high-temperature La₂WO₆, point defect Va_W, site 2a at 0 0.25 0.52 by r²SCAN with HSE06 band edges => unpaired electrons (charge +2) 0.00, unpaired electrons (charge +1) 1, unpaired electrons (charge 0) 2, unpaired electrons (charge -1) 1, unpaired electrons (charge -2) 0.00, unpaired electrons (charge -4) 0.00
Ba(ClO3)2·H2O [C2/c], K on Ba's site by r²SCAN with HSE06 band edges (remark: further charges may be stable) => unpaired electrons (charge 0) 1, unpaired electrons (charge -1) 0.00
Cs₂O₂ [Immm], point defect Cl_O by r²SCAN+rVV10 with HSE06 band edges => unpaired electrons (charge 0) 1, unpaired electrons (charge -1) 0.00
bixbyite In₂O₃, point defect W_In, site 24d at 0.28 0 0.25 by r²SCAN with HSE06 band edges (remark: further charges may be stable; Its formation energy is below zero at every Fermi level, so either the crystal takes up this defect in bulk, or a competing phase that would limit it isn't listed) => unpaired electrons (charge +3) 0.00, unpaired electrons (charge +2) 1
Mg2NbN3 [C2/c], interstitial Mg by r²SCAN with HSE06 band edges (remark: further charges may be stable) => unpaired electrons (charge +2) 0.00, unpaired electrons (charge +1) 1
Pb₄ZrTi₃O₁₂ [I4mm], point defect Al_Zr by r²SCAN with HSE06 band edges (remark: further charges may be stable) => unpaired electrons (charge 0) 1, unpaired electrons (charge -1) 0.00
WO₃ [P2₁/c], point defect Wᵢ by r²SCAN with HSE06 band edges => unpaired electrons (charge +6) 0.00, unpaired electrons (charge +5) 1
Be₅Te₃Se₂ [I4̄m2], point defect Va_Te, site 4f at 0 0.5 0.64 by r²SCAN with HSE06 band edges => unpaired electrons (charge +2) 0.00, unpaired electrons (charge +1) 1, unpaired electrons (charge 0) 0.00, unpaired electrons (charge -1) 1, unpaired electrons (charge -2) 0.00
Sr₃Co(CN)₃ [P6₃/m], point defect S_N by r²SCAN with HSE06 band edges (remark: further charges may be stable) => unpaired electrons (charge +1) 0.00, unpaired electrons (charge -1) 0.00, unpaired electrons (charge -2) 1
rutile GeO2 [P42/mnm], Al on Ge's site by r²SCAN with HSE06 band edges (remark: further charges may be stable) => unpaired electrons (charge 0) 1, unpaired electrons (charge -1) 0.00
Li₃NbO₄ [I4̄3m], point defect Ti_Nb by r²SCAN with HSE06 band edges (remark: further charges may be stable) => unpaired electrons (charge +2) 1, unpaired electrons (charge +1) 0.00, unpaired electrons (charge -1) 0.00
SrGa₂Si₂O₈ [P2₁/c], point defect Va_Sr by r²SCAN with HSE06 band edges (remark: further charges may be stable) => unpaired electrons (charge -1) 1, unpaired electrons (charge -2) 0.00
β-Si₃N₄, point defect Auᵢ by r²SCAN with HSE06 band edges => unpaired electrons (charge +1) 0.00, unpaired electrons (charge 0) 1, unpaired electrons (charge -1) 0.00
CsNO₂ [P3₁21], point defect Ba_Cs by r²SCAN with HSE06 band edges (remark: further charges may be stable) => unpaired electrons (charge +1) 0.00, unpaired electrons (charge 0) 1
Hf₂Pd₂AlSb [I4̄2d], point defect Va_Hf by r²SCAN with HSE06 band edges (remark: further charges may be stable) => unpaired electrons (charge -2) 0.00, unpaired electrons (charge -3) 1
CsDyS4 [P4/nbm], N on S's site by r²SCAN+rVV10 with HSE06 band edges (remark: further charges may be stable) => unpaired electrons (charge 0) 1, unpaired electrons (charge -1) 0.00